DFT results

| Compound | Space group | Case | Theory | Remark | Calculated Eg (direct) [eV] | experiment |
|---|---|---|---|---|---|---|
| ScGe2SbSe5 | P3m1 | - | HSE | - | 0.982 | - |
| K3OI | Pm-3m, #221 | at 2 GPa | PBEsol+D3(BJ) | - | 1.420 | - |
| BC2N | P2221, #17 | at 6 GPa | GW (G₀W₀@PBE) | - | 3.558 | - |
| B1 CaSe | - | - | GGA-PBEsol | - | 2.843 | smallest direct gap 4.9 eV (NaCl structure, 2 K, at X) |
| half-Heusler LiZnAs | F-43m, #216 | at 12 GPa | GW (G₀W₀@PBE) | - | 2.315 | LiZnAs (F-43m) at ambient pressure: band gap 1.5 eV (direct) |
| LiBGeO4 | I-4, #82 | at 3 GPa | GW (G₀W₀@PBE) | - | 7.890 | - |
| Cu2BrI | R3m, #160 | - | GGA-PBE | - | 0.589 | - |
| Ge5Si3 | Pm | - | HSE | doubtful: the step to a band edge, which was taken from another method's bands, may not hold here | 0.872 | - |